DFT results

Q: What does r²SCAN give for PaPt5 (No. 216)?
A: The calculated density is 19.23 g/cm³, the E_compound − E_competing phases is -22 meV per atom, the crystal binding energy relative to isolated atoms is 6.61 eV per atom and the total density of states (TDOS) at EF is 0.38 per eV per atom.

Task: estimate the PBE result for Ti4SiTe2 (No. 140).
Answer: calculated density 6.02 g/cm³, E_compound − E_competing phases 3 meV per atom, crystal binding energy relative to isolated atoms 5.08 eV per atom and total density of states (TDOS) at EF 0.69 per eV per atom

Task: estimate the r²SCAN result for Cs3BiF6 (P21/c).
Answer: calculated density 4.83 g/cm³, E_compound − E_competing phases 7 meV per atom and crystal binding energy relative to isolated atoms 3.79 eV per atom

Task: estimate the r²SCAN result for Mn2FeB4 (No. 71).
Answer: calculated density 6.05 g/cm³, E_compound − E_competing phases 89 meV per atom, crystal binding energy relative to isolated atoms 5.40 eV per atom and total density of states (TDOS) at EF 0.34 per eV per atom

Task: estimate the r²SCAN result for Fe3NbN4 (No. 221).
Answer: calculated density 6.72 g/cm³, E_compound − E_competing phases 113 meV per atom, crystal binding energy relative to isolated atoms 5.29 eV per atom and total density of states (TDOS) at EF 0.33 per eV per atom

Task: estimate the r²SCAN result for ZrNbRu2 (No. 225).
Answer: calculated density 9.72 g/cm³, crystal binding energy relative to isolated atoms 6.63 eV per atom and total density of states (TDOS) at EF 0.78 per eV per atom

Task: estimate the r²SCAN result for Cs2AuInF6 (No. 225).
Answer: calculated density 6.04 g/cm³, E_compound − E_competing phases 137 meV per atom and crystal binding energy relative to isolated atoms 3.68 eV per atom

Task: estimate the r²SCAN result for Sr2In (No. 62).
Answer: calculated density 4.08 g/cm³, E_compound − E_competing phases 7 meV per atom, crystal binding energy relative to isolated atoms 2.42 eV per atom and total density of states (TDOS) at EF 0.92 per eV per atom

Q: What does r²SCAN+U give for CsLiMnO3 (No. 51)?
A: The calculated density is 4.55 g/cm³.

Task: estimate the r²SCAN result for Cu5HgS4 (C2) (no spin).
Answer: calculated density 6.16 g/cm³, crystal binding energy relative to isolated atoms 3.39 eV per atom and total density of states (TDOS) at EF 0.313 per eV per atom

Task: estimate the r²SCAN result for Cs3LaF6 (No. 163).
Answer: calculated density 3.77 g/cm³, E_compound − E_competing phases 50 meV per atom and crystal binding energy relative to isolated atoms 4.62 eV per atom

Q: What does r²SCAN give for YbGa2 (Imma)?
A: The calculated density is 8.64 g/cm³, the E_compound − E_competing phases is 33 meV per atom, the crystal binding energy relative to isolated atoms is 3.20 eV per atom and the total density of states (TDOS) at EF is 0.51 per eV per atom.

Task: estimate the r²SCAN+D4 result for trifluorophosphine (No. 62).
Answer: calculated density 2.13 g/cm³ and E_compound − E_competing phases 39 meV per atom

Q: What does r²SCAN+rVV10 give for LiGaTeCl2 (No. 31)?
A: The calculated density is 3.47 g/cm³, the E_compound − E_competing phases is 51 meV per atom and the crystal binding energy relative to isolated atoms is 3.28 eV per atom.

Q: What does r²SCAN+D4 give for monoclinic nitrogen dioxide?
A: The calculated density is 2.00 g/cm³ and the E_compound − E_competing phases is -65 meV per atom.
In experiments on NO2 (solid, Im-3), the density is 1.979 g/cm³ (78 K).

Task: estimate the r²SCAN result for Nb2NiSi2 (No. 8).
Answer: calculated density 6.88 g/cm³, E_compound − E_competing phases 77 meV per atom, crystal binding energy relative to isolated atoms 6.06 eV per atom and total density of states (TDOS) at EF 0.46 per eV per atom